Simulation summary

BaCaSi (space group #62) was studied in DFT-r2SCAN, where its high-frequency dielectric constant ε_∞ equals 14.1, its ionic permittivity equals 15.9, its refractive index equals 3.75, its birefringence magnitude equals 0.182, its reflectance R (hν < E_g) equals 0.335 and its clamped-ion polarisability equals 19.3 Å³ per formula unit.
Within DFT-HSE06, Cr3BO6 (space group #62) is found to have a high-frequency dielectric constant ε_∞ of 4.53, a refractive index of 2.13, a birefringence magnitude of 0.053, a reflectance R (hν < E_g) of 0.130 and a clamped-ion polarisability of 11.9 Å³ per formula unit.
Within DFT-HSE06, LaAg2BiO2Se2 (space group #99) is found to have a high-frequency dielectric constant ε_∞ of 8.25, a refractive index of 2.87, a birefringence magnitude of 0.157, a reflectance R (hν < E_g) of 0.234 and a clamped-ion polarisability of 26.5 Å³ per formula unit.
Within DFT-r2SCAN, full-Heusler Ru2TiSi is found to have a high-frequency dielectric constant ε_∞ of 25.7, an ionic permittivity of 28.2, a refractive index of 5.07, a birefringence magnitude of 0.000, a reflectance R (hν < E_g) of 0.449 and a clamped-ion polarisability of 11.3 Å³ per formula unit.
CuAlGeSe4 (space group #82) was studied in DFT-HSE06, where its high-frequency dielectric constant ε_∞ equals 7.20, its refractive index equals 2.68, its birefringence magnitude equals 0.021, its reflectance R (hν < E_g) equals 0.209 and its clamped-ion polarisability equals 26.4 Å³ per formula unit.
Within DFT-HSE06, BaAgZnF6 (space group C2) is found to have a high-frequency dielectric constant ε_∞ of 2.33, a refractive index of 1.53, a birefringence magnitude of 0.128, a reflectance R (hν < E_g) of 0.043 and a clamped-ion polarisability of 11.1 Å³ per formula unit.
Within DFT-r2SCAN, ilmenite-type magnesium metastannate is found to have a high-frequency dielectric constant ε_∞ of 3.57, a minimum optical phonon frequency at q = 0 of 160 cm^-1, a frequency of the highest optical mode at the Γ point (LO–TO splitting included) of 693 cm^-1, a lowest polar phonon frequency of 297 cm^-1 and a zero-frequency birefringence of 0.11.
Li8SiO6 (space group P63cm) was studied in DFT-HSE06, where its high-frequency dielectric constant ε_∞ equals 2.57, its refractive index equals 1.60, its birefringence magnitude equals 0.007, its reflectance R (hν < E_g) equals 0.054 and its clamped-ion polarisability equals 10.9 Å³ per formula unit.
Sr4MnTaO8 (space group #65) was studied in r²SCAN+U and HSE06 (remark: has imaginary modes), where its high-frequency dielectric constant ε_∞ equals 3.91, its refractive index equals 1.98, its birefringence magnitude equals 0.054, its reflectance R (hν < E_g) equals 0.108, its clamped-ion polarisability equals 23.4 Å³ per formula unit and its highest longitudinal-optic (LO) polar mode frequency equals 736 cm^-1.
Within DFT-r2SCAN, Ba2Sc2(B2O5)(BO3)2 (space group #15) is found to have a high-frequency dielectric constant ε_∞ of 3.27, an ionic permittivity of 8.72, a refractive index of 1.81, a birefringence magnitude of 0.041, a reflectance R (hν < E_g) of 0.083 and a clamped-ion polarisability of 24.1 Å³ per formula unit.
spinel sodium wolframate was studied in DFT-HSE06, where its high-frequency dielectric constant ε_∞ equals 2.63.
NH4La(SO4)2 (lanthanum ammonium sulfate) (space group #11) was studied in DFT-HSE06, where its high-frequency dielectric constant ε_∞ equals 2.60, its refractive index equals 1.61, its birefringence magnitude equals 0.030, its reflectance R (hν < E_g) equals 0.055 and its clamped-ion polarisability equals 14.8 Å³ per formula unit. When NH4La(SO4)2 (phase not stated) is measured, the refractive index is 1.655 (least principal value).
Within DFT-r2SCAN, CaTi(BO3)2 (space group R-3) is found to have a high-frequency dielectric constant ε_∞ of 3.81, an ionic permittivity of 10.6, a refractive index of 1.95, a birefringence magnitude of 0.217, a reflectance R (hν < E_g) of 0.104 and a clamped-ion polarisability of 12.1 Å³ per formula unit.
UH12C8O6 (space group #2) was studied in DFT-HSE06, where its high-frequency dielectric constant ε_∞ equals 2.74, its refractive index equals 1.65, its birefringence magnitude equals 0.127, its reflectance R (hν < E_g) equals 0.061 and its clamped-ion polarisability equals 20.9 Å³ per formula unit.
Within DFT-HSE06, MgCrBO4 (space group #62) is found to have a high-frequency dielectric constant ε_∞ of 3.45, a refractive index of 1.86, a birefringence magnitude of 0.143, a reflectance R (hν < E_g) of 0.090 and a clamped-ion polarisability of 6.83 Å³ per formula unit.
Within DFT-HSE06, LaAsO4 (lanthanum orthoarsenate) (space group #88) is found to have a high-frequency dielectric constant ε_∞ of 3.54, a refractive index of 1.88, a birefringence magnitude of 0.016, a reflectance R (hν < E_g) of 0.093 and a clamped-ion polarisability of 8.75 Å³ per formula unit.
Cr4OF11 (space group #1) was studied in r²SCAN+U and HSE06, where its high-frequency dielectric constant ε_∞ equals 2.97, its ionic permittivity equals 3.14, its refractive index equals 1.72, its birefringence magnitude equals 0.243, its reflectance R (hν < E_g) equals 0.070 and its clamped-ion polarisability equals 17.3 Å³ per formula unit.
Ba4Sn3O10 (space group #64) was studied in DFT-HSE06, where its high-frequency dielectric constant ε_∞ equals 3.62, its refractive index equals 1.90, its birefringence magnitude equals 0.056, its reflectance R (hν < E_g) equals 0.097 and its clamped-ion polarisability equals 30.9 Å³ per formula unit.
Within DFT-HSE06, BaLaAuTe2Se (space group #63) is found to have a high-frequency dielectric constant ε_∞ of 7.93, a refractive index of 2.82, a birefringence magnitude of 0.081, a reflectance R (hν < E_g) of 0.227 and a clamped-ion polarisability of 31.4 Å³ per formula unit.
Within r²SCAN+U and HSE06, MnGa2MoO6 (space group #15) is found to have a high-frequency dielectric constant ε_∞ of 4.22, an ionic permittivity of 7.92, a refractive index of 2.05, a birefringence magnitude of 0.169, a reflectance R (hν < E_g) of 0.119 and a clamped-ion polarisability of 14.5 Å³ per formula unit.
Ca3P3N7 (space group #13) was studied in DFT-HSE06, where its high-frequency dielectric constant ε_∞ equals 4.14, its refractive index equals 2.04, its birefringence magnitude equals 0.075, its reflectance R (hν < E_g) equals 0.116 and its clamped-ion polarisability equals 19.6 Å³ per formula unit.
Within DFT-HSE06, Li2B2O4(OH)4 (space group #14) is found to have a high-frequency dielectric constant ε_∞ of 2.31, a refractive index of 1.52, a birefringence magnitude of 0.098, a reflectance R (hν < E_g) of 0.043 and a clamped-ion polarisability of 9.68 Å³ per formula unit.
Within DFT-HSE06, SrCa2SbN (space group #123) is found to have a high-frequency dielectric constant ε_∞ of 8.16, a refractive index of 2.86, a birefringence magnitude of 0.101, a reflectance R (hν < E_g) of 0.232 and a clamped-ion polarisability of 20.6 Å³ per formula unit.
Within DFT-HSE06, scheelite-type scandium orthovanadate is found to have a high-frequency dielectric constant ε_∞ of 5.02, a refractive index of 2.24, a birefringence magnitude of 0.142, a reflectance R (hν < E_g) of 0.147 and a clamped-ion polarisability of 8.54 Å³ per formula unit.